DFT (r2SCAN) run on Ge5TeSe4 (C2/m) finished: heat of formation = -0.10 eV atom⁻¹
r2SCAN+rVV10 run on Sc2I2Br (C2/m) finished: heat of formation = -1.33 eV atom⁻¹
optB86b-vdW run on tungsten oxytetrachloride (I4) finished: heat of formation = -1.39 eV atom⁻¹; vs lab value: formation enthalpy = -671.1 kJ/mol, or -1.159 eV/atom (tetragonal, 298 K)
DFT (PBEsol) run on Ga2ZnAg2 (P-3m1) finished: heat of formation = 0.00 eV atom⁻¹